Calculated properties

[r2SCAN+rVV10] a-Zr0.58Ta0.36Ti0.06O2.18 (remark: a learned potential made the glass): mean Born effective charge of oxygen = -2.55 e, mean Born effective charge of tantalum = 5.99 e, mean Born effective charge of titanium = 4.91 e, mean Born effective charge of zirconium = 5.33 e
[r2SCAN+rVV10] a-Si35Te65 (remark: a learned potential made the glass): mean Born effective charge of silicon = 1.64 e, mean Born effective charge of tellurium = -0.88 e
[r2SCAN+rVV10] a-Zn0.61Sn0.39O1.39 (remark: a learned potential made the glass): mean Born effective charge of oxygen = -2.07 e, mean Born effective charge of tin = 3.97 e, mean Born effective charge of zinc = 2.17 e
[r2SCAN+rVV10] a-Ge21P9Se70 (remark: a learned potential made the glass): mean Born effective charge of germanium = 2.39 e, mean Born effective charge of phosphorus = 1.44 e, mean Born effective charge of selenium = -0.90 e
[r2SCAN+rVV10] a-Si0.37Ta0.34Hf0.29O2.17 (remark: a learned potential made the glass): mean Born effective charge of hafnium = 4.78 e, mean Born effective charge of oxygen = -2.08 e, mean Born effective charge of silicon = 3.62 e, mean Born effective charge of tantalum = 5.29 e
[r2SCAN+rVV10] a-Zn0.56In0.24Si0.2O1.32 (remark: a learned potential made the glass): mean Born effective charge of indium = 3.18 e, mean Born effective charge of oxygen = -1.95 e, mean Born effective charge of silicon = 3.23 e, mean Born effective charge of zinc = 2.10 e
[r2SCAN+rVV10] a-Si0.9Al0.1O1.95 (remark: a learned potential made the glass): mean Born effective charge of aluminum = 2.59 e, mean Born effective charge of oxygen = -1.60 e, mean Born effective charge of silicon = 3.19 e
[r2SCAN+rVV10] amorphous Sn58In24Ga18 oxide (remark: a learned potential made the glass): mean Born effective charge of gallium = 3.05 e, mean Born effective charge of indium = 3.37 e, mean Born effective charge of oxygen = -2.08 e, mean Born effective charge of tin = 4.04 e